First-principles data

| Compound | Space group | Theory | Result |
|---|---|---|---|
| K₂ZrPd₂ | P4/nmm | DFT-r2SCAN | unit cell volume (Z = 2) 403.7 Å³ |
| In | Im3̄m | MS2 | unit cell volume 50.72 Å³; number of atoms in the cell 2; volume per atom 25.36 Å³ |
| PbRuO₃ | P6₃mc | SG4 | volume of the unit cell 146.3 Å³; number of atoms in the cell 10 |
| Hf₂CO₂ | C2/m | r2SCAN+rVV10 | cell volume (30 atoms) 367.8 Å³ |
| Ti₃Pt₃Sn₂Si | P3m1 | DFT-PBEsol | unit-cell volume (Z = 1) 166.5 Å³; volume per atom 18.50 Å³ |
| Al₄Te₃S₃ | Cm | DFT-HSE06 | cell volume (20 atoms) 561.3 Å³; volume per atom 28.06 Å³ |
| InBN2 | P-6m2 | rev-vdW-DF2 | conventional cell volume (4 atoms) 60.94 Å³ |
| AgSCO₃F₃ | R3̄ | SevenNet-l3i5+D3(BJ) (machine-learned potential) | unit cell volume (hexagonal axes, Z = 6) 793.7 Å³ |
| Ba₄In₃GaBi₄ | P3m1 | DFT-r2SCAN | volume of the unit cell 443.8 Å³; number of formula units Z 1 |
| CsLaAl₂Ge₂ | Pmm2 | DFT-PBE | cell volume (Z = 1) 168.1 Å³; volume per atom 28.01 Å³ |
| SeO2 | P42/mbc | r2SCAN+D4 | cell volume V (Z = 8) 351.6 Å³; volume per atom 14.65 Å³ |
| BeH2 | I-42d | DFT-r2SCAN | conventional cell volume 96.96 Å³; number of atoms in the cell 12; volume per atom 8.080 Å³ |
| Zn₄CoFe₄Rh₃O₁₆ | C2/m | DFT-HSE06 | unit cell volume (56 atoms) 594.2 Å³; volume per atom 10.61 Å³ |
| EuCoOSe | P6₃mc | DFT-r2SCAN | unit-cell volume 149.8 Å³; number of atoms in the cell 8 |
| Sc2ZnN | Cmcm | DFT-PBEsol | cell volume V 235.0 Å³; number of atoms in the cell 16 |
| Cd₂AsCl | P3m1 | DFT-PBEsol | unit cell volume 114.7 Å³; number of atoms in the cell 4; volume per atom 28.67 Å³ |
| Ba3AlO | Pm-3m | DFT-PBEsol | volume of the conventional unit cell (5 atoms) 155.9 Å³ |
| Ba2BiSbO6 | C2/m | LAK | volume of the unit cell (Z = 2) 321.4 Å³ |
| theta-Al2O3 | C2/m | DFT-PBE | cell volume 193.0 Å³; number of atoms in the cell 20; volume per atom 9.651 Å³ |
| Nb₄Mo₂Si₃Ge | Imma | DFT-PBEsol | unit-cell volume 611.7 Å³; number of atoms in the cell 40 |
| Ce₃CrN₆ | Cmc2₁ | DFT-r2SCAN | unit cell volume 574.8 Å³; number of atoms in the cell 40; volume per atom 14.37 Å³ |
| Sr₃Po₂Br₂ | R3̄m | r2SCAN+rVV10 | cell volume V (hexagonal axes, Z = 3) 803.0 Å³; volume per atom 38.24 Å³ |
| KTl₂CrO₃ | Pnma | PBE+U | unit-cell volume 564.2 Å³; number of formula units Z 4 |
| Pt₂RhGe | P4/mmm | DFT-r2SCAN | cell volume V 58.68 Å³; number of formula units Z 1; volume per atom 14.67 Å³ |